Calculated properties

compound & space group & theory & result \\
\hline
BaTa3Se6 & P63/mcm & r2SCAN+rVV10 & ε$_{2}$^inter(3 eV) 7.4; ε$_{2}$^inter(5 eV) 10 \\
Y2PdCu3Ge4 & P-4m2 & r2SCAN & ε$_{2}$^inter(0.5 eV) 62; ε$_{2}$^inter(0.75 eV) 48; ε$_{2}$^inter(1 eV) 30; ε$_{2}$^inter(1.25 eV) 23; ε$_{2}$^inter(1.5 eV) 18; ε$_{2}$^inter(2 eV) 16 \\
Y5AlSi5 & Cmcm & r2SCAN & ε$_{2}$^inter(3 eV) 14; ε$_{2}$^inter(5 eV) 9.6 \\
Zr6P2N & C2/m & r2SCAN & ε$_{2}$^inter(0.5 eV) 61; ε$_{2}$^inter(0.75 eV) 38; ε$_{2}$^inter(1 eV) 26; ε$_{2}$^inter(1.25 eV) 25; ε$_{2}$^inter(1.5 eV) 22; ε$_{2}$^inter(2 eV) 21 \\
La$_{2}$GeSb & Cmcm & r2SCAN+rVV10 & ε$_{2}$^inter(3 eV) 12; ε$_{2}$^inter(5 eV) 8.0 \\
Ti$_{2}$Pd$_{8}$Sb & C2/m & r2SCAN & ε$_{2}$^inter(3 eV) 19; ε$_{2}$^inter(5 eV) 7.1 \\
BaLaIr & R-3m & r2SCAN+rVV10 & ε$_{2}$^inter(0.5 eV) 36; ε$_{2}$^inter(0.75 eV) 25; ε$_{2}$^inter(1 eV) 20; ε$_{2}$^inter(1.25 eV) 18; ε$_{2}$^inter(1.5 eV) 16; ε$_{2}$^inter(2 eV) 8.5 \\
PdPt4Cu & P4/mmm & r2SCAN & ε$_{2}$^inter(0.5 eV) 121; ε$_{2}$^inter(0.75 eV) 69; ε$_{2}$^inter(1 eV) 51; ε$_{2}$^inter(1.25 eV) 38; ε$_{2}$^inter(1.5 eV) 31; ε$_{2}$^inter(2 eV) 19 \\
Ta$_{5}$Au & Cmmm & r2SCAN & ε$_{2}$^inter(3 eV) 15; ε$_{2}$^inter(5 eV) 12 \\
MgMn$_{4}$P$_{2}$ & Cmmm & r2SCAN & ε$_{2}$^inter(3 eV) 15; ε$_{2}$^inter(5 eV) 9.6 \\
LaY$_{3}$B$_{24}$ & Cmmm & r2SCAN & ε$_{2}$^inter(3 eV) 6.6; ε$_{2}$^inter(5 eV) 8.3 \\
SrAg10Ga2 & Fmmm & r2SCAN & ε$_{2}$^inter(3 eV) 4.6; ε$_{2}$^inter(5 eV) 4.0 \\
CuAl2-type Ta$_{2}$Ni & - & r2SCAN & ε$_{2}$^inter(0.5 eV) 64; ε$_{2}$^inter(0.75 eV) 60; ε$_{2}$^inter(1 eV) 48; ε$_{2}$^inter(1.25 eV) 40; ε$_{2}$^inter(1.5 eV) 36; ε$_{2}$^inter(2 eV) 25 \\
ZrPd9Ga2 & P4/mmm & r2SCAN & ε$_{2}$^inter(0.5 eV) 45; ε$_{2}$^inter(0.75 eV) 43; ε$_{2}$^inter(1 eV) 36; ε$_{2}$^inter(1.25 eV) 28; ε$_{2}$^inter(1.5 eV) 27; ε$_{2}$^inter(2 eV) 35 \\
Tm$_{5}$Si$_{2}$Sb$_{2}$ & Cmce & r2SCAN & ε$_{2}$^inter(3 eV) 10; ε$_{2}$^inter(5 eV) 11 \\
MoRu$_{3}$ & P6$_{3}$/mmc & r2SCAN & ε$_{2}$^inter(0.5 eV) 123; ε$_{2}$^inter(0.75 eV) 51; ε$_{2}$^inter(1 eV) 55; ε$_{2}$^inter(1.25 eV) 48; ε$_{2}$^inter(1.5 eV) 39; ε$_{2}$^inter(2 eV) 43 \\
Ca$_{2}$IrAu$_{3}$Ga$_{4}$ & P-4m2 & r2SCAN & ε$_{2}$^inter(0.5 eV) 54; ε$_{2}$^inter(0.75 eV) 53; ε$_{2}$^inter(1 eV) 48; ε$_{2}$^inter(1.25 eV) 36; ε$_{2}$^inter(1.5 eV) 26; ε$_{2}$^inter(2 eV) 16 \\
Ca$_{2}$Pd$_{3}$PtGe$_{4}$ & P-4m2 & r2SCAN & ε$_{2}$^inter(0.5 eV) 51; ε$_{2}$^inter(0.75 eV) 58; ε$_{2}$^inter(1 eV) 42; ε$_{2}$^inter(1.25 eV) 29; ε$_{2}$^inter(1.5 eV) 18; ε$_{2}$^inter(2 eV) 10 \\
Zr3Rh2AuZn3 & P-62m & r2SCAN & ε$_{2}$^inter(0.5 eV) 110; ε$_{2}$^inter(0.75 eV) 56; ε$_{2}$^inter(1 eV) 37; ε$_{2}$^inter(1.25 eV) 20; ε$_{2}$^inter(1.5 eV) 19; ε$_{2}$^inter(2 eV) 26 \\
MgPtAgZn & F-43m & r2SCAN & ε$_{2}$^inter(3 eV) 6.8; ε$_{2}$^inter(5 eV) 3.8 \\
La$_{2}$Ir$_{2}$Si$_{2}$B & C2/m & r2SCAN & ε$_{2}$^inter(3 eV) 11; ε$_{2}$^inter(5 eV) 9.9 \\
Mg$_{3}$Ga$_{12}$Sn & P4/mmm & r2SCAN & ε$_{2}$^inter(0.5 eV) 211; ε$_{2}$^inter(0.75 eV) 139; ε$_{2}$^inter(1 eV) 102; ε$_{2}$^inter(1.25 eV) 76; ε$_{2}$^inter(1.5 eV) 43; ε$_{2}$^inter(2 eV) 19 \\
Y$_{2}$PdAg$_{3}$ & Pmm2 & r2SCAN & ε$_{2}$^inter(3 eV) 6.9; ε$_{2}$^inter(5 eV) 5.6 \\
Ca3Ag2In & P4/mmm & r2SCAN & ε$_{2}$^inter(0.5 eV) 46; ε$_{2}$^inter(0.75 eV) 32; ε$_{2}$^inter(1 eV) 19; ε$_{2}$^inter(1.25 eV) 12; ε$_{2}$^inter(1.5 eV) 7.5; ε$_{2}$^inter(2 eV) 6.3 \\
MnNi2Au & P4/mmm & r2SCAN & ε$_{2}$^inter(0.5 eV) 46; ε$_{2}$^inter(0.75 eV) 20; ε$_{2}$^inter(1 eV) 20; ε$_{2}$^inter(1.25 eV) 19; ε$_{2}$^inter(1.5 eV) 20; ε$_{2}$^inter(2 eV) 31 \\
Pt$_{3}$B & Imm2 & r2SCAN & ε$_{2}$^inter(0.5 eV) 58; ε$_{2}$^inter(0.75 eV) 47; ε$_{2}$^inter(1 eV) 41; ε$_{2}$^inter(1.25 eV) 31; ε$_{2}$^inter(1.5 eV) 25; ε$_{2}$^inter(2 eV) 16 \\
Y5As4S & Immm & r2SCAN & ε$_{2}$^inter(0.5 eV) 2.3; ε$_{2}$^inter(0.75 eV) 0.65; ε$_{2}$^inter(1 eV) 0.36; ε$_{2}$^inter(1.25 eV) 0.32; ε$_{2}$^inter(1.5 eV) 1.2; ε$_{2}$^inter(2 eV) 5.8 \\
Mg2PdSi & R3m & r2SCAN & ε$_{2}$^inter(3 eV) 9.5; ε$_{2}$^inter(5 eV) 6.6 \\
Sc2Sn3Bi & I41/amd & r2SCAN & ε$_{2}$^inter(0.5 eV) 95; ε$_{2}$^inter(0.75 eV) 57; ε$_{2}$^inter(1 eV) 42; ε$_{2}$^inter(1.25 eV) 33; ε$_{2}$^inter(1.5 eV) 27; ε$_{2}$^inter(2 eV) 21 \\
MgPt6Cu & Fm-3m & r2SCAN & ε$_{2}$^inter(0.5 eV) 75; ε$_{2}$^inter(0.75 eV) 77; ε$_{2}$^inter(1 eV) 58; ε$_{2}$^inter(1.25 eV) 34; ε$_{2}$^inter(1.5 eV) 31; ε$_{2}$^inter(2 eV) 19 \\
La$_{2}$Cu$_{2}$Zn$_{3}$ & C2/m & r2SCAN & ε$_{2}$^inter(0.5 eV) 82; ε$_{2}$^inter(0.75 eV) 62; ε$_{2}$^inter(1 eV) 55; ε$_{2}$^inter(1.25 eV) 40; ε$_{2}$^inter(1.5 eV) 29; ε$_{2}$^inter(2 eV) 21 \\
Ba$_{4}$InP$_{4}$ & P4$_{2}$/nmc & r2SCAN+rVV10 & ε$_{2}$^inter(0.5 eV) 11; ε$_{2}$^inter(0.75 eV) 4.4; ε$_{2}$^inter(1 eV) 1.9; ε$_{2}$^inter(1.25 eV) 1.6; ε$_{2}$^inter(1.5 eV) 1.5; ε$_{2}$^inter(2 eV) 3.2 \\